Calculated properties

FeOF in Pmn21, at 300 K
functional: r²SCAN+U
cubic forces at classical thermal displacements percent of harmonic: 16
four phonon percent of heat carrying phonons scattering: 8
tunnelling percent of conductivity: 4

MgAl$_{10}$O$_{16}$ in R3m, T/K = 300
functional: r²SCAN
cubic forces at classical thermal displacements percent of harmonic: 11
four phonon percent of heat carrying phonons scattering: 2
tunnelling percent of conductivity: 6

cubic spinel cadmium indate, T/K = 300
functional: r²SCAN
cubic forces at classical thermal displacements percent of harmonic: 18
four phonon percent of heat carrying phonons scattering: 5
tunnelling percent of conductivity: 3

InSiO3 in P-31m, at 300 K
functional: r²SCAN
cubic forces at classical thermal displacements percent of harmonic: 11
four phonon percent of heat carrying phonons scattering: 3
tunnelling percent of conductivity: 1

AgInCr$_4$Se$_8$ in F$\bar{4}$3m, T/K = 300
functional: r²SCAN
cubic forces at classical thermal displacements percent of harmonic: 17
four phonon percent of heat carrying phonons scattering: 8
tunnelling percent of conductivity: 3

Y2MnS4 in Fd-3m, at 600 K
functional: r²SCAN
cubic forces at classical thermal displacements percent of harmonic: 27
four phonon percent of heat carrying phonons scattering: 14
tunnelling percent of conductivity: 7

D019 MoCo$_3$, T/K = 600
functional: r²SCAN
cubic forces at classical thermal displacements percent of harmonic: 18
four phonon percent of heat carrying phonons scattering: 17
tunnelling percent of conductivity: 3

MgCd7O8 in P3m1, at 300 K
functional: r²SCAN
cubic forces at classical thermal displacements percent of harmonic: 24
four phonon percent of heat carrying phonons scattering: 18

ZnMnScS$_4$ in Imma, T/K = 300
functional: r²SCAN
cubic forces at classical thermal displacements percent of harmonic: 21
four phonon percent of heat carrying phonons scattering: 7
tunnelling percent of conductivity: 6

Cd$_3$SeS$_2$ in Fdd2, T/K = 300
functional: r²SCAN+rVV10
cubic forces at classical thermal displacements percent of harmonic: 23
four phonon percent of heat carrying phonons scattering: 32

FeRuP$_4$ in P2/m, T/K = 300
functional: r²SCAN
cubic forces at classical thermal displacements percent of harmonic: 11
four phonon percent of heat carrying phonons scattering: 3
tunnelling percent of conductivity: 0.00

alpha-barium pyrophosphate, T/K = 300
functional: r²SCAN
cubic forces at classical thermal displacements percent of harmonic: 14
four phonon percent of heat carrying phonons scattering: 13
tunnelling percent of conductivity: 17

monoclinic strontium metaniobate, T/K = 300
functional: r²SCAN
cubic forces at classical thermal displacements percent of harmonic: 14
four phonon percent of heat carrying phonons scattering: 4
tunnelling percent of conductivity: 15

scheelite scandium vanadate, T/K = 300
functional: r²SCAN
cubic forces at classical thermal displacements percent of harmonic: 14
four phonon percent of heat carrying phonons scattering: 4
tunnelling percent of conductivity: 13